Calculated properties

* YLuO3 (R3c): PBEsol (remark: doubtful) conventional cell volume (hexagonal axes) 414.6 Å³, number of formula units Z 6, volume per atom 13.82 Å³
* fcc palladium: PBE conventional cell volume (4 atoms) 61.28 Å³
* beta-Ga2O3 (C2/m): PBEsol conventional cell volume 213.5 Å³, number of formula units Z 4, volume per atom 10.68 Å³
* ZnIn2SeS3 (P1, triclinic): r2SCAN+rVV10 conventional cell volume (Z = 1) 171.1 Å³, volume per atom 24.44 Å³
* MgMn3Cl8 (R-3m, rhombohedral): r2SCAN+U+rVV10 conventional cell volume (hexagonal axes) 816.5 Å³, number of atoms in the cell 36, volume per atom 22.68 Å³
* Au3SbSeTe3 (R3m, rhombohedral): optB88-vdW conventional cell volume (hexagonal axes, 24 atoms) 667.5 Å³
* Si4O7Te (P-3, trigonal): r²SCAN conventional cell volume (Z = 6) 1466 Å³
* Sc4Ga4O11 (P1, triclinic): r²SCAN conventional cell volume 200.6 Å³, number of atoms in the cell 19, volume per atom 10.56 Å³